Computed values

[r2SCAN+rVV10] NaTlBi in C2/m: cell volume (12 atoms) = 355.6 Å³
[PET-OMAD-S (machine-learned potential)] Ga₂Ta₃ in No. 127: conventional cell volume = 162.0 Å³, number of formula units Z = 2
[r²SCAN] ZnSnCl6 in R-3: volume of the unit cell (hexagonal axes) = 556.7 Å³, number of atoms in the cell = 24
[GGA-PBE] VTaO₅ in No. 25: unit cell volume (14 atoms) = 186.2 Å³, volume per atom = 13.30 Å³
[PET-OMAD-S (machine-learned potential)] Nb₄Ta₂As₃N₃ in No. 8: unit cell volume = 333.6 Å³, number of atoms in the cell = 24
[HISS] Pt9AuSn2 in P4/mmm: cell volume V (Z = 1) = 190.2 Å³
[SevenNet-0 (machine-learned potential)] CrB in No. 62: unit cell volume (8 atoms) = 67.70 Å³
[PET-OMat-S (machine-learned potential)] In5P3As2 in R3m: conventional cell volume (hexagonal axes) = 831.2 Å³, number of atoms in the cell = 30, volume per atom = 27.71 Å³
[GGA-PBE] Mn15Si26 in I-42d: volume of the unit cell = 1961 Å³, number of formula units Z = 4, volume per atom = 11.96 Å³
[r2SCAN+rVV10] Sc₂Ge₂Se₅ in No. 164: unit cell volume = 210.0 Å³, number of atoms in the cell = 9
[PET-OMAD-S (machine-learned potential)] Sc3Cu2Zn in P4/mmm: unit-cell volume = 102.1 Å³, number of atoms in the cell = 6
[r²SCAN] Mn₃CuSe₄ in No. 215: volume of the unit cell = 190.2 Å³, number of formula units Z = 1
[PET-OMat-S (machine-learned potential)] Co4Pt5Ni4 in I4/m: unit-cell volume = 334.7 Å³, number of formula units Z = 2
[vdW-DF2] Ti₂GeO₆ in No. 5: cell volume V = 308.9 Å³, number of formula units Z = 2
[r²SCAN] Mn₂Rb₃Br₇ in No. 139 (remark: not the ground state): unit-cell volume (Z = 2) = 790.4 Å³
[r²SCAN] In₁₆Pt₇Dy₂ in No. 65: unit-cell volume (Z = 2) = 1085 Å³
[rVV10] C₄H₁₂I₂CuN₂₀ in No. 104: unit cell volume (78 atoms) = 956.1 Å³
[HSE] K2InI5 in C2: cell volume V (Z = 2) = 825.0 Å³
[DFT-LDA] Al₂Cu₅Ca₂ in No. 123: cell volume V (9 atoms) = 143.7 Å³
[PET-OMAD-S+D3(BJ) (machine-learned potential)] SrCsCl₃ in No. 8 (remark: doubtful): cell volume V (Z = 2) = 340.0 Å³
[r²SCAN] Ru₆TiP₄ in No. 187: volume of the conventional unit cell (11 atoms) = 147.9 Å³
[r2SCAN+SOC] Fr2TaCl6 in Fm-3m: cell volume V = 1178 Å³, number of formula units Z = 4
[GGA-PBE] Ag₂Ni in No. 71: conventional cell volume = 93.56 Å³, number of formula units Z = 2
[r2SCAN+rVV10] ScBiTe₃ in No. 12: cell volume (Z = 4) = 655.6 Å³
[r2SCAN+rVV10] Au₂BaO₂ in No. 141: unit cell volume = 373.4 Å³, number of atoms in the cell = 20
[PET-OMat-S (machine-learned potential)] SnSe2 in Fd-3m: unit cell volume (48 atoms) = 1335 Å³
[PET-OMAD-S (machine-learned potential)] Pb₃Sn₂Se₂Te₃ in No. 44: volume of the conventional unit cell = 610.6 Å³, number of atoms in the cell = 20, volume per atom = 30.53 Å³
[r2SCAN+rVV10] Sn₂Ta₅Ge in No. 63: unit-cell volume = 587.8 Å³, number of atoms in the cell = 32
[r²SCAN] SnGe₂Si₅ in No. 166: unit-cell volume (hexagonal axes) = 1079 Å³, number of formula units Z = 6, volume per atom = 22.48 Å³
[r²SCAN] HfCuKS₃ in No. 63: cell volume = 510.0 Å³, number of atoms in the cell = 24, volume per atom = 21.25 Å³
[PET-MAD-S 1.6 (machine-learned potential)] Sn₂Be₂P₃As in No. 5: unit-cell volume = 328.0 Å³, number of formula units Z = 2, volume per atom = 20.50 Å³
[HISS] Co₅Si in No. 38 (remark: doubtful: the cell isn't fully relaxed): unit-cell volume = 149.6 Å³, number of atoms in the cell = 12